Computed values

InZrTe in P4/nmm / GGA-PBEsol / cell volume (6 atoms): 169.9 Å³